{"formula": "Ca6Pt2Au", "sg": "Immm, no. 71", "xc": "r²SCAN", "ΔH_f [eV per atom]": -0.73}
{"formula": "NbZrMo4", "sg": "F-43m, no. 216", "xc": "MS2", "ΔH_f [eV per atom]": -0.01}
{"formula": "Mg2GaSbN4", "sg": "Pmn21, no. 31", "xc": "r²SCAN", "Sb 5p orbital occupancy per atom": 1.4, "centre of gravity of the occupied Sb 5p states with respect to the top of the valence band [eV]": -3.73, "N 2p orbital occupancy per atom": 4.6, "centre of gravity of the occupied N 2p states with respect to the top of the valence band [eV]": -2.09}
{"formula": "BaEr2Se4", "sg": "Pnma", "xc": "r²SCAN+rVV10", "remark": "4f levels left out", "linear pressure coefficient of E_g [meV/GPa]": -48.1, "calculated bandgap volume deformation potential α_V [eV]": 2.86, "calculated slope of the minimum direct gap vs. ln(V/V_0) [eV]": 2.86, "bulk modulus under hydrostatic loading [GPa]": 59.3}
{"formula": "Sc2NiPtC", "sg": "P4/mmm, no. 123", "xc": "r²SCAN", "unsigned quadrupole coupling constant (QCC) of Ni [MHz]": 23.4, "highest-frequency Ni NQR line [MHz]": 11.7, "electric field gradient V_zz at C [×10²¹ V/m²]": -1.77, "electric field gradient asymmetry η at the carbon nucleus": 0.00}
{"formula": "Co3Ni", "sg": "C2/m, no. 12", "xc": "r²SCAN", "second-order elastic constant C11 [GPa]": 397, "second-order elastic constant C12 [GPa]": 104, "second-order elastic constant C13 [GPa]": 145, "second-order elastic constant C22 [GPa]": 376, "second-order elastic constant C23 [GPa]": 176, "second-order elastic constant C33 [GPa]": 337}
{"formula": "Cr3AgSe8", "sg": "C2/m", "xc": "GGA-PBEsol", "crystallographic density D_x [g cm⁻³]": 5.540, "mean nearest-neighbour distance [Å]": 2.262, "lattice constant a [Å]": 10.30, "lattice constant b [Å]": 6.978, "lattice constant c [Å]": 7.473, "conventional-cell β [deg]": 90.89}
{"formula": "HoWB4", "sg": "Pbam, no. 55", "case": "at a temperature of 600 K", "xc": "r²SCAN", "lattice contribution to the thermal conductivity along a within one grain of size 100 nm [W/mK]": 8.7, "single-grain lattice thermal conductivity κ_l (b axis, 100 nm grain) [W/mK]": 7.2, "lattice thermal conductivity along the c axis within a single 100 nm grain [W/mK]": 8.2}
{"formula": "HfTiV2Ge2", "sg": "I4mm, no. 107", "xc": "PBEsol+DMFT", "calculated band-gap energy [eV]": 0.00}
{"formula": "ScAlSn", "sg": "Cmcm", "xc": "r²SCAN", "volume [Å3/atom]": 21.2}
{"formula": "Cs2HfF6", "sg": "P-3m1, no. 164", "xc": "r²SCAN", "Cs 5p orbital occupancy per atom": 5.9, "centre of gravity of the occupied Cs 5p states with respect to the top of the valence band [eV]": -3.83, "Hf 5d orbital occupancy per atom": 1.5, "centre of gravity of the occupied Hf 5d states with respect to the top of the valence band [eV]": -1.80, "F 2p orbital occupancy per atom": 5.6, "centre of gravity of the occupied F 2p states with respect to the top of the valence band [eV]": -0.84}
{"formula": "BaSr2(AsO4)2", "sg": "R-3m", "case": "electrons", "xc": "r²SCAN+SOC", "Seebeck coefficient S at T = 600 K and doping concentration 1e+18 cm⁻³ [μV/K]": -474, "Seebeck coefficient S at T = 600 K and doping concentration 1e+19 cm⁻³ [μV/K]": -279, "Seebeck coefficient S at T = 600 K and doping concentration 1e+20 cm⁻³ [μV/K]": -111}
{"formula": "Sr4As2O", "sg": "I4/mmm, no. 139", "xc": "r²SCAN+rVV10", "As 4s orbital occupancy per atom": 1.8, "centre of gravity of the occupied As 4s states with respect to the top of the valence band [eV]": -9.04, "As 4p orbital occupancy per atom": 5.0, "centre of gravity of the occupied As 4p states with respect to the top of the valence band [eV]": -0.99, "O 2p orbital occupancy per atom": 5.4, "centre of gravity of the occupied O 2p states with respect to the top of the valence band [eV]": -3.10}
{"formula": "Cd3HgZn4Te8", "sg": "R3m, no. 160", "xc": "PET-OMat-S (machine-learned potential)", "c44 [GPa]": 14.56, "VRH Poisson's ratio": 0.310, "aggregate compressional wave velocity V_P [km s⁻¹]": 3.193, "polycrystalline transverse sound velocity [km s⁻¹]": 1.676, "Debye temperature from elastic wave velocities [K]": 174.0}
{"formula": "Ti3MnPd12", "sg": "P4/mmm, no. 123", "xc": "r²SCAN", "net magnetic moment μ [μB/atom]": 0.28}
{"formula": "BiSb3Te6", "sg": "Cm", "case": "Bi on Sb's site, site 2a at 0.69 0 0.9, in the growth that favours it most", "xc": "r²SCAN+rVV10 with HSE06 band edges", "E_form (E_F at midgap) [eV]": -0.02}
{"formula": "Li2NiO2", "sg": "Immm, no. 71", "case": "at a temperature of 600 K", "xc": "r²SCAN+U", "ω at 50% κ_ph accumulation (100 nm grains) [cm⁻¹]": 156, "ω at 90% κ_ph accumulation (100 nm grains) [cm⁻¹]": 300}
{"formula": "zinc-blende BeS(110) surface", "sg": "F-43m, no. 216", "xc": "r²SCAN+rVV10", "surface energy γ [J m⁻²]": 0.87}
{"formula": "In2Rh2O7", "sg": "Fd-3m, no. 227", "xc": "r²SCAN", "volume [Å3/atom]": 11.2}
{"formula": "W2Rh5Ir", "sg": "Amm2", "xc": "r²SCAN", "second-order elastic constant C44 [GPa]": 168, "second-order elastic constant C55 [GPa]": 141, "second-order elastic constant C66 [GPa]": 135}
{"formula": "film of tetragonal MoO2(101) on tetragonal CuAl2(110)", "xc": "r²SCAN+rVV10", "interfacial work of separation [J m⁻²]": 2.33, "closest atomic contact across the interface [Å]": 1.79}
{"formula": "Ni4PdPt4", "sg": "I4/mmm, no. 139", "xc": "r²SCAN+SOC", "m_L(Pt) with spins along the a direction [μ_B]": 0.055}
{"formula": "FeH10C8O12", "sg": "P-1, no. 2", "xc": "r²SCAN+U+rVV10", "second-order elastic constant C24 [GPa]": 18.0, "second-order elastic constant C25 [GPa]": -6.7, "second-order elastic constant C26 [GPa]": -28.3, "second-order elastic constant C34 [GPa]": 19.4, "second-order elastic constant C35 [GPa]": 8.0, "second-order elastic constant C36 [GPa]": -1.0}
{"formula": "CaIrSi", "sg": "Pnma, no. 62", "xc": "r²SCAN", "net magnetic moment μ [μB/atom]": 0.00}
{"formula": "Ba3PuRe2N8", "sg": "P-3m1", "xc": "r²SCAN", "energy above the ground-state hull [meV per atom]": 0.0, "energy of cohesion [eV per atom]": 5.51, "crystallographic density D_x [g cm⁻³]": 7.62, "formation energy per atom including spin-orbit coupling [eV per atom]": -1.027}
{"formula": "Ba2Pd6ZnSn", "sg": "C2/m, no. 12", "xc": "r²SCAN", "N(E_F) [per eV per atom]": 0.29}
{"formula": "amorphous Sb49Ge19S32", "xc": "r²SCAN+rVV10", "remark": "a learned potential made the glass", "mass density ρ_m [g cm⁻³]": 4.92}
{"formula": "RbKMnI4", "sg": "P21/m", "xc": "r²SCAN+U+rVV10", "electric field gradient V_zz at Rb [×10²¹ V/m²]": -1.32, "electric field gradient asymmetry η at the rubidium nucleus": 0.19, "unsigned quadrupole coupling constant (QCC) of Rb [MHz]": 4.28, "highest-frequency Rb NQR line [MHz]": 2.15, "electric field gradient V_zz at K [×10²¹ V/m²]": 0.71, "electric field gradient asymmetry η at the potassium nucleus": 0.80}
{"formula": "AuSiAs", "sg": "C2, no. 5", "case": "electron transport", "xc": "HSE06+SOC", "largest ratio of power factor to scattering time at 300 K [×10¹⁰ W/(m K² s)]": 19, "largest ratio of power factor to scattering time at 600 K [×10¹⁰ W/(m K² s)]": 54, "largest ratio of power factor to scattering time at 900 K [×10¹⁰ W/(m K² s)]": 91}
{"formula": "RhSi3P3", "sg": "P21, no. 4", "xc": "r²SCAN", "electron effective mass for density of states calculations [m_0]": 1.9, "electron effective density of states (Nc) at 300 K [per cm³]": 6.5e+19, "E_CB2 − E_CB1 [eV]": 0.00, "effective mass of holes [m_0]": 0.76, "valence band DOS mass [m_0]": 2.2, "effective density of states at the valence band edge at 300 K [per cm³]": 8.2e+19}
{"formula": "ZnSiP", "sg": "C2/m, no. 12", "xc": "r²SCAN+SOC", "remark": "The undoped crystal's own electrons and holes change the coefficient by 10 μV/K or more up to 10¹⁹ per cm³ at 300 K, up to 10²⁰ at 600 K and up to 10²⁰ at 900 K, and the second set's often at heavier doping and lower temperature too. Those values, of which some even have their sign reversed, hang on the overlap, and on giving electrons and holes the same relaxation time. r2SCAN can close a real gap. HSE06 gives these bands a gap of 0.37 eV", "relaxation-time-normalized electrical conductivity of the undoped crystal at 300 K [×10¹⁸ per Ω m s]": 1.6, "relaxation-time-normalized electrical conductivity of the undoped crystal at 600 K [×10¹⁸ per Ω m s]": 3.7, "relaxation-time-normalized electrical conductivity of the undoped crystal at 900 K [×10¹⁸ per Ω m s]": 6.7}
{"formula": "Y6Fe2Ga", "sg": "Immm, no. 71", "xc": "r²SCAN", "remark": "metallic, and in good metals electrons carry most of the heat", "B/G": 1.85, "speed of longitudinal sound waves [km s⁻¹]": 4.25, "sound velocity v_T (shear mode) [km s⁻¹]": 2.38, "Debye velocity [km s⁻¹]": 2.65, "T_D [K]": 268, "theoretical minimum κ_L [W/mK]": 0.58}